With HSE06 hybrid DFT, we obtain for a Pt interstitial (Pt(i)) in indium-gallium-zinc-oxygen glass (14.3 at.% In, 14.3 at.% Ga, 14.3 at.% Zn and 57.1 at.% O) (remark: this method missed its lab check; a learned potential made the glass) a std. dev. over sites, vertical level vs. VBM, +3 → +2 of 0.27 eV, a std. dev. over sites, vertical level vs. VBM, +1 → +2 of 0.38 eV and a std. dev. over sites, vertical level vs. VBM, 0 → +1 of 0.28 eV.